Calculated properties

formula & space group & method & result \\
\hline
B33 PdZr & - & PET-MAD (a learned potential that was trained on r2SCAN), at its own relaxed structure and not DFT's & cell volume 152.6 Å³; number of formula units Z 4 \\
BaAuSn & P63/mmc & HSEsol & cell volume (6 atoms) 187.7 Å³ \\
monoclinic Sc$_{16}$Ca$_7$SrSe$_{32}$ & C2/m & HSEsol & cell volume 2793 Å³; number of formula units Z 2 \\
trigonal Pb$_3$GeSn$_2$ & P3m1 & r2SCAN meta-GGA & cell volume 218.7 Å³; number of atoms in the cell 6 \\
hexagonal Zn$_2$CdO$_3$ & P6$_3$mc & DFT (PBE) & cell volume 166.4 Å³; number of formula units Z 2 \\
LaAlS2 & Pm & HSE06 hybrid DFT & cell volume (Z = 1) 88.49 Å³ \\
cubic Al (aluminum) & Im$\bar{3}$m & OFR2 & cell volume (2 atoms) 32.34 Å³ \\
Laves phase Ni$_3$Ti$_2$Si & - & DFT (PBEsol) & cell volume 146.5 Å³; number of atoms in the cell 12; volume per atom 12.21 Å³ \\